Calculated properties

Crystal	Symmetry	Functional	Result
CrSr2BaF8	P-1, triclinic	HSE06	sizes of the largest moments within atomic spheres (Cr) 3.11 μB
PtNiTlO4	Imma, orthorhombic	HSE06	sizes of the largest moments within atomic spheres (Ni) 1.70 μB; sizes of the largest moments within atomic spheres (Tl) 0.10 μB
PuMn2RbBr8	P-3, trigonal	HSE06	sizes of the largest moments within atomic spheres (Pu) 4.81 μB; sizes of the largest moments within atomic spheres (Mn) 4.37 μB
Cs2Mn3Br8	C2/m	HSE06	sizes of the largest moments within atomic spheres (Mn) 4.56 μB
V2IrKO8	C2/m, monoclinic	HSE06	sizes of the largest moments within atomic spheres (Ir) 0.89 μB; sizes of the largest moments within atomic spheres (O) 0.11 μB
NiAgF4	P2_1/c, monoclinic	HSE06	sizes of the largest moments within atomic spheres (Ni) 1.73 μB; sizes of the largest moments within atomic spheres (Ag) 0.60 μB
BaAg2NiF6	P21/c	HSE06	sizes of the largest moments within atomic spheres (Ni) 1.75 μB
IrCaTeO6	P-31c, trigonal	HSE06	sizes of the largest moments within atomic spheres (Ir) 0.49 μB; sizes of the largest moments within atomic spheres (O) 0.12 μB
YVN2	P63/mmc	HSE06	sizes of the largest moments within atomic spheres (V) 1.25 μB
La2TiZnAs2O2	P-4m2	HSE06	sizes of the largest moments within atomic spheres (Ti) 1.03 μB
Fe6O7F5	C2, monoclinic	HSE06	sizes of the largest moments within atomic spheres (Fe) 3.95 μB; sizes of the largest moments within atomic spheres (O) 0.11 μB
TiFe2Ba3O9	P-3m1, trigonal	HSE06	sizes of the largest moments within atomic spheres (Fe) 4.07 μB; sizes of the largest moments within atomic spheres (O) 0.12 μB
Cs2NpO4(O2)	Immm	HSE06	sizes of the largest moments within atomic spheres (O) 0.32 μB
VMnBiO5	P-1, triclinic	HSE06	sizes of the largest moments within atomic spheres (Mn) 4.18 μB
La4CoO8	Cmmm	HSE06	sizes of the largest moments within atomic spheres (Co) 0.93 μB
RhBa6S2Br3	C2/m, monoclinic	HSE06	sizes of the largest moments within atomic spheres (Rh) 0.12 μB
CsBe2MoF8	R-3	HSE06	sizes of the largest moments within atomic spheres (Mo) 1.78 μB
WCoYNaO6	P2_1, monoclinic	HSE06	sizes of the largest moments within atomic spheres (Co) 2.63 μB
BaCuFeAmO5	P4mm	HSE06	sizes of the largest moments within atomic spheres (Am) 5.50 μB; sizes of the largest moments within atomic spheres (Fe) 3.75 μB; sizes of the largest moments within atomic spheres (Cu) 0.68 μB; sizes of the largest moments within atomic spheres (O) 0.23 μB
AgTlRbBr6	C2, monoclinic	HSE06	sizes of the largest moments within atomic spheres (Ag) 0.33 μB; sizes of the largest moments within atomic spheres (Br) 0.12 μB
Ce4NbO10	R-3m	HSE06	sizes of the largest moments within atomic spheres (Ce) 0.49 μB
NpCrSr2O6	I4/m, tetragonal	HSE06	sizes of the largest moments within atomic spheres (Cr) 2.44 μB; sizes of the largest moments within atomic spheres (Np) 1.78 μB
TaScMn2O6	P2_1/c, monoclinic	HSE06	sizes of the largest moments within atomic spheres (Mn) 4.20 μB
Mn3Cr3Ti2O16	P1	HSE06	sizes of the largest moments within atomic spheres (Mn) 2.68 μB; sizes of the largest moments within atomic spheres (Cr) 1.73 μB